Computed values

| Crystal | Space group | Theory | Result |
|---|---|---|---|
| As8Cd4Ge2SiSn | P1, #1 | r2SCAN+rVV10 | shear modulus of elasticity 30 GPa; tensile modulus 78 GPa |
| B4ScZr | Immm, #71 | r2SCAN | shear modulus of elasticity 225 GPa; tensile modulus 504 GPa; Poisson's ratio ν 0.12; ρ 4.88 g/cc; bulk modulus 220 GPa; universal anisotropy index A^U 0.09 |